Computed values

Crystal  Space group  Case  expt.  Method  Remark  Result
NiGaSn  F-43m  -  -  PBEsol  -  lowest optical phonon at the zone centre (negative if imaginary) 151.9 cm⁻¹; mean linear thermal expansion coefficient at 300 K 14.46 10⁻⁶/K; mean Grüneisen parameter at 300 K 1.924; heat capacity at constant pressure at 300 K 73.95 J/(mol K); entropy at 298.15 K 107.64 J/(mol K)
a-Hf–Ba–Al–O (24.1 at.% Hf, 6.6 at.% Ba, 5.8 at.% Al and 63.5 at.% O)  -  -  -  r2SCAN+rVV10  a learned potential made the glass  vibrational entropy at 300 K 2.55 k_B per atom; zero-point energy 67.0 meV/atom
a-Zn–Hf–Zr–In–O (23.4 at.% Zn, 10 at.% Hf, 4.6 at.% Zr, 3.8 at.% In and 58.2 at.% O)  -  -  -  r2SCAN+rVV10  a learned potential made the glass  vibrational entropy at 300 K 2.71 k_B per atom; zero-point energy 61.2 meV/atom
Ni5AlSe2  I4/mmm  -  -  PBEsol+DMFT  -  electronic heat capacity coefficient γ 14.096 mJ/(mol K²)
ErHgGa  P6_3mc  -  -  r2SCAN, harmonic, at constant volume  -  harmonic heat capacity at 298 K by r2SCAN 72.9 J/(mol K)
Ni3Ir  R-3m  -  -  r2SCAN  -  energy above hull 73 meV/atom; cohesive energy 5.21 eV/atom; states at Fermi level 1.22 per eV per atom; unenhanced Sommerfeld coefficient 11.48 mJ/(mol K²); density 12.91 g/cm³; formation energy with spin-orbit coupling 0.055 eV/atom
Sc2Cr4Zn3C3  C2/c  -  -  r2SCAN  -  energy above hull 0.0 meV/atom; cohesive energy 4.41 eV/atom; states at Fermi level 0.36 per eV per atom; unenhanced Sommerfeld coefficient 10.1 mJ/(mol K²); density 5.85 g/cm³
Zr2AgC  R-3m  -  -  r2SCAN  -  energy above hull 73 meV/atom; cohesive energy 5.98 eV/atom; states at Fermi level 0.61 per eV per atom; unenhanced Sommerfeld coefficient 5.76 mJ/(mol K²); density 7.21 g/cm³
Tm5Bi3  Pnma  -  -  r2SCAN+rVV10  4f levels left out  energy above hull 0.0 meV/atom; states at Fermi level 0.65 per eV per atom; unenhanced Sommerfeld coefficient 12.16 mJ/(mol K²); density 11.08 g/cm³; formation energy with spin-orbit coupling -0.775 eV/atom
TiV2S4Se2  P-3m1  -  -  PBEsol+DMFT  -  electronic heat capacity coefficient γ 33.570 mJ/(mol K²)
tetragonal TlS  I4/mcm  -  -  self-consistent phonons (a learned potential corrected by r2SCAN+rVV10, on DFT's structure as the potential relaxed it when warm)  -  vibrational entropy at 600 K by SCPH in a potential corrected to r2SCAN 123.8 J/(mol K); vibrational free energy at 600 K by SCPH in a potential corrected to r2SCAN -229.7 meV per atom; anharmonicity σ at 600 K by SCPH in a potential corrected to r2SCAN+rVV10 0.402
layered perovskite Sr2RuO4  I4/mmm  (0 0 1) surface plane, slab thickness = 6.3 Å  -  PBEsol+DMFT  -  electronic heat capacity coefficient γ 19.327 mJ/(mol K²)
CuNiIO6  P42nm  -  -  r2SCAN  -  energy above hull 4 meV/atom; cohesive energy 3.57 eV/atom; states at Fermi level 0.04 per eV per atom; unenhanced Sommerfeld coefficient 0.81 mJ/(mol K²); density 6.18 g/cm³; formation energy with spin-orbit coupling -0.579 eV/atom
PrPm2In3Te6  C2/m  -  -  r2SCAN+rVV10  4f levels left out  energy above hull 41 meV/atom; states at Fermi level 0.02 per eV per atom; unenhanced Sommerfeld coefficient 0.7 mJ/(mol K²); density 6.14 g/cm³; formation energy with spin-orbit coupling -1.141 eV/atom
K3Ta3O6(BO3)2  P-62m  -  -  r2SCAN  -  isochoric heat capacity (50 K) 76 J/(mol K); isochoric heat capacity (100 K) 184 J/(mol K); isochoric heat capacity (200 K) 302 J/(mol K); isochoric heat capacity (298 K) 364 J/(mol K); isochoric heat capacity (600 K) 446 J/(mol K); isochoric heat capacity (1000 K) 476 J/(mol K)
rock-salt BaO  Fm-3m  -  heat capacity = 47.3 J/(mol K) (298.15 K)  r2SCAN, harmonic, at constant volume  -  harmonic heat capacity at 298 K by r2SCAN 47.0 J/(mol K)
RhAuIn2  P4/mmm  -  -  r2SCAN  -  energy above hull 104 meV/atom; cohesive energy 3.71 eV/atom; states at Fermi level 0.47 per eV per atom; unenhanced Sommerfeld coefficient 4.44 mJ/(mol K²); density 12.15 g/cm³; formation energy with spin-orbit coupling -0.293 eV/atom
Ca2Cu3Si  R-3m  -  -  r2SCAN  -  energy above hull 94 meV/atom; cohesive energy 3.63 eV/atom; states at Fermi level 0.41 per eV per atom; unenhanced Sommerfeld coefficient 5.76 mJ/(mol K²); density 4.87 g/cm³
Ni2MnIrO8  Cmmm  -  -  r2SCAN+U  -  energy above hull 98 meV/atom; states at Fermi level 0.33 per eV per atom; unenhanced Sommerfeld coefficient 9.2 mJ/(mol K²); density 6.84 g/cm³; formation energy with spin-orbit coupling -1.101 eV/atom
AgAu2O4  I41/a  -  -  r2SCAN  -  isochoric heat capacity (50 K) 32.9 J/(mol K); isochoric heat capacity (100 K) 67.2 J/(mol K); isochoric heat capacity (200 K) 112.0 J/(mol K); isochoric heat capacity (298 K) 137.2 J/(mol K); isochoric heat capacity (600 K) 163.1 J/(mol K); isochoric heat capacity (1000 K) 170.1 J/(mol K)
MoIr5  P-62m  -  -  r2SCAN  -  energy above hull 38 meV/atom; cohesive energy 7.08 eV/atom; states at Fermi level 0.68 per eV per atom; unenhanced Sommerfeld coefficient 9.66 mJ/(mol K²); density 20.38 g/cm³; formation energy with spin-orbit coupling -0.197 eV/atom
Ba3MgZn8  P3m1  -  -  r2SCAN  -  energy above hull 118 meV/atom; cohesive energy 1.74 eV/atom; states at Fermi level 0.38 per eV per atom; unenhanced Sommerfeld coefficient 10.7 mJ/(mol K²); density 5.64 g/cm³
a-Pb–O–Bi–Si (9.8 at.% Pb, 62.9 at.% O, 2.8 at.% Bi and 24.5 at.% Si)  -  -  -  r2SCAN+rVV10  a learned potential made the glass  vibrational entropy at 300 K 2.37 k_B per atom; zero-point energy 87.4 meV/atom
AgPdF4  I4/mcm  -  -  r2SCAN  -  energy above hull 55 meV/atom; cohesive energy 3.12 eV/atom; states at Fermi level 0.54 per eV per atom; unenhanced Sommerfeld coefficient 7.62 mJ/(mol K²); density 5.98 g/cm³